First-principles data

1. SiBr$_{2}$Cl (space group C2/m): r²SCAN+rVV10, harmonic, at constant volume (remark: relaxed again to a volume 9% smaller than its try's) constant-volume heat capacity at 298 K (r2SCAN, harmonic approximation) 88.8 J/(mol K)
2. Ba$_{2}$Hf$_{6}$N$_{9}$ (space group P-31m): r²SCAN, harmonic, at constant volume constant-volume heat capacity at 298 K (r2SCAN, harmonic approximation) 335 J/(mol K)
3. Ta$_{3}$Zn$_{2}$N (space group P4$_{1}$32): r²SCAN, harmonic, at constant volume constant-volume heat capacity at 298 K (r2SCAN, harmonic approximation) 131.4 J/(mol K)
4. D03 NdMg$_{3}$: r²SCAN+rVV10, harmonic, at constant volume constant-volume heat capacity at 298 K (r2SCAN, harmonic approximation) 94.0 J/(mol K)
5. Fe$_{8}$Ge$_{2}$Si$_{9}$ (space group P4/mmm): r²SCAN+rVV10, harmonic, at constant volume constant-volume heat capacity at 298 K (r2SCAN, harmonic approximation) 395 J/(mol K)
6. B2 ScRu (space group Pm-3m): r²SCAN, harmonic, at constant volume constant-volume heat capacity at 298 K (r2SCAN, harmonic approximation) 46.8 J/(mol K)
7. Sc3N2 (space group R-3m): r²SCAN, harmonic, at constant volume constant-volume heat capacity at 298 K (r2SCAN, harmonic approximation) 99.0 J/(mol K)
8. Ni$_{5}$Si$_{3}$ (space group P6$_{3}$/mcm): r²SCAN, harmonic, at constant volume constant-volume heat capacity at 298 K (r2SCAN, harmonic approximation) 176.0 J/(mol K)
9. Hf$_{3}$SnO$_{8}$ (space group P2): r²SCAN, harmonic, at constant volume constant-volume heat capacity at 298 K (r2SCAN, harmonic approximation) 228 J/(mol K)
10. delta-Ni$_{2}$Si: r²SCAN, harmonic, at constant volume constant-volume heat capacity at 298 K (r2SCAN, harmonic approximation) 66.0 J/(mol K); vs measured: heat capacity = 72.57 J/(mol K) (298.15 K)
11. BaAl$_{2}$O(BO$_{3}$)$_{2}$ (space group R32): r²SCAN, harmonic, at constant volume constant-volume heat capacity at 298 K (r2SCAN, harmonic approximation) 187 J/(mol K)
12. La$_{2}$ScZrN$_{4}$ (space group P2/m): r²SCAN, harmonic, at constant volume constant-volume heat capacity at 298 K (r2SCAN, harmonic approximation) 168.0 J/(mol K)
13. BiScSe$_{3}$ (space group Pnma): r²SCAN+rVV10, harmonic, at constant volume constant-volume heat capacity at 298 K (r2SCAN, harmonic approximation) 119.5 J/(mol K)
14. AcAs (space group Fm-3m): r²SCAN+rVV10, harmonic, at constant volume constant-volume heat capacity at 298 K (r2SCAN, harmonic approximation) 48.6 J/(mol K)
15. SrIn$_{2}$As$_{2}$ (space group P6$_{3}$/mmc): r²SCAN+rVV10, harmonic, at constant volume constant-volume heat capacity at 298 K (r2SCAN, harmonic approximation) 120.0 J/(mol K)
16. CrB-type ThPt: r²SCAN, harmonic, at constant volume constant-volume heat capacity at 298 K (r2SCAN, harmonic approximation) 49.2 J/(mol K)
17. InCl (space group I-42m): r²SCAN+rVV10, harmonic, at constant volume constant-volume heat capacity at 298 K (r2SCAN, harmonic approximation) 49.0 J/(mol K); vs measured: InCl (P213): heat capacity = 51.5 J/(mol K) (298 K)
18. Bi$_{2}$S$_{3}$ (space group R-3m): r²SCAN+rVV10, harmonic, at constant volume constant-volume heat capacity at 298 K (r2SCAN, harmonic approximation) 118.5 J/(mol K); vs measured: Bi2S3 (Pnma): heat capacity = 29.2 cal/(mol K) (298 K)
19. Li5Zr3S8 (space group R-3m): r²SCAN, harmonic, at constant volume constant-volume heat capacity at 298 K (r2SCAN, harmonic approximation) 362 J/(mol K)
20. Sc$_{3}$Ni$_{2}$ (space group I4/mmm): r²SCAN, harmonic, at constant volume constant-volume heat capacity at 298 K (r2SCAN, harmonic approximation) 118.5 J/(mol K)
21. ScZr$_{4}$N$_{5}$ (space group I4/m): r²SCAN, harmonic, at constant volume constant-volume heat capacity at 298 K (r2SCAN, harmonic approximation) 196 J/(mol K)
22. Ho2O2(SO4) (space group C2/c): r²SCAN, harmonic, at constant volume constant-volume heat capacity at 298 K (r2SCAN, harmonic approximation) 156.6 J/(mol K)
23. KCuTe$_{2}$ (space group P4/nmm): r²SCAN+rVV10, harmonic, at constant volume constant-volume heat capacity at 298 K (r2SCAN, harmonic approximation) 97.6 J/(mol K)
24. NaLa$_{2}$AuO$_{6}$ (space group P2$_{1}$/c), element: Au: r²SCAN, harmonic, at constant volume constant-volume heat capacity at 298 K (r2SCAN, harmonic approximation) 202 J/(mol K)
25. Y$_{6}$UO$_{12}$ (space group R-3): r²SCAN, harmonic, at constant volume constant-volume heat capacity at 298 K (r2SCAN, harmonic approximation) 380 J/(mol K)
26. Li2GeO3 (space group Cmc21), element: Li: r²SCAN, harmonic, at constant volume constant-volume heat capacity at 298 K (r2SCAN, harmonic approximation) 105.6 J/(mol K)
27. Li$_{10}$Lu$_{10}$O$_{19}$ (space group C2): r²SCAN, harmonic, at constant volume constant-volume heat capacity at 298 K (r2SCAN, harmonic approximation) 800 J/(mol K)
28. GdNi$_{3}$Al$_{9}$ (space group R32): r²SCAN, harmonic, at constant volume constant-volume heat capacity at 298 K (r2SCAN, harmonic approximation) 285 J/(mol K)
29. TaReSi (space group P-62m): r²SCAN+rVV10, harmonic, at constant volume constant-volume heat capacity at 298 K (r2SCAN, harmonic approximation) 66.6 J/(mol K)
30. CaCN$_{2}$ (space group R-3m): r²SCAN, harmonic, at constant volume constant-volume heat capacity at 298 K (r2SCAN, harmonic approximation) 67.6 J/(mol K); vs measured: heat capacity = 83.2 J/(mol K) (F5_1, 298 K)
31. K$_{2}$O (space group Pnma): r²SCAN, harmonic, at constant volume constant-volume heat capacity at 298 K (r2SCAN, harmonic approximation) 70.2 J/(mol K); vs measured: K2O (Fm-3m): heat capacity = 72 J/(mol K) (298 K)
32. CeCmO$_{4}$ (space group P4/mmm): r²SCAN, harmonic, at constant volume constant-volume heat capacity at 298 K (r2SCAN, harmonic approximation) 2.49 k_B per atom